Simulation summary

Ca3Mg7In4 [C2/m] | DFT-r2SCAN | width of hyperbolic range 0.00 eV | mean interband ε2 from 800 to 2500 nm 44
Cu2Zn [Cmmm] | DFT-r2SCAN | width of hyperbolic range 0.00 eV | mean interband ε2 from 800 to 2500 nm 15
MnFe [Pmmn] | DFT-r2SCAN | width of hyperbolic range 0.18 eV | mean interband ε2 from 800 to 2500 nm 30
Zr5CN4 [R-3m] | DFT-r2SCAN | width of hyperbolic range 0.00 eV | mean interband ε2 from 800 to 2500 nm 9.4
SrAu4Al2 [I4/mmm] | DFT-r2SCAN | width of hyperbolic range 0.00 eV | mean interband ε2 from 800 to 2500 nm 42
La4As2Cl3 [P-3m1] | r²SCAN+rVV10 | width of hyperbolic range 0.33 eV | mean interband ε2 from 800 to 2500 nm 14
Ag3GaAl [Cmcm] | DFT-r2SCAN | width of hyperbolic range 0.00 eV | mean interband ε2 from 800 to 2500 nm 55
RbAu3Ga2 [Pnma] | DFT-r2SCAN | width of hyperbolic range 0.00 eV | mean interband ε2 from 800 to 2500 nm 40
Y2Cu3AuGe4 [P-4m2] | DFT-r2SCAN | width of hyperbolic range 0.00 eV | mean interband ε2 from 800 to 2500 nm 32
Ni6Zn2Ge [P-62m] | DFT-r2SCAN | width of hyperbolic range 0.00 eV | mean interband ε2 from 800 to 2500 nm 46
Sr3Cu2Ga9 [Immm] | DFT-r2SCAN | width of hyperbolic range 0.00 eV | mean interband ε2 from 800 to 2500 nm 46
Sc4PtCu2Al [R-3m] | DFT-r2SCAN | width of hyperbolic range 0.00 eV | mean interband ε2 from 800 to 2500 nm 30
Ba3Pd2Ag4 [C2/m] | DFT-r2SCAN | width of hyperbolic range 0.00 eV | mean interband ε2 from 800 to 2500 nm 12
Mg2HfZr4 [Cmmm] | DFT-r2SCAN | width of hyperbolic range 0.00 eV | mean interband ε2 from 800 to 2500 nm 56
Pd2In2Sn [Pmmn] | DFT-r2SCAN | width of hyperbolic range 0.00 eV | mean interband ε2 from 800 to 2500 nm 34
Sr2Pd3PtAs4 [P-4m2] | DFT-r2SCAN | width of hyperbolic range 0.00 eV | mean interband ε2 from 800 to 2500 nm 37
Sc4PSe3 [I4/mmm] | DFT-r2SCAN | width of hyperbolic range 0.05 eV | mean interband ε2 from 800 to 2500 nm 16
Ca5ScZn6 [Cmmm] | DFT-r2SCAN | width of hyperbolic range 0.00 eV | mean interband ε2 from 800 to 2500 nm 24
La2Mg4PtAu [Amm2] | DFT-r2SCAN | width of hyperbolic range 0.00 eV | mean interband ε2 from 800 to 2500 nm 34
V6CrNi [Cmmm] | DFT-r2SCAN | width of hyperbolic range 0.00 eV | mean interband ε2 from 800 to 2500 nm 72
Sc5Zn2Sn [I4/mcm] | DFT-r2SCAN | width of hyperbolic range 0.00 eV | mean interband ε2 from 800 to 2500 nm 42
Sr3Y3ScTe8 [R-3m] | r²SCAN+rVV10 | width of hyperbolic range 0.05 eV | mean interband ε2 from 800 to 2500 nm 1.0
Sr4GaAl [P4/mmm] | DFT-r2SCAN | width of hyperbolic range 0.00 eV | mean interband ε2 from 800 to 2500 nm 30
Mg2RhPt [P4/mmm] | DFT-r2SCAN | width of hyperbolic range 0.00 eV | mean interband ε2 from 800 to 2500 nm 31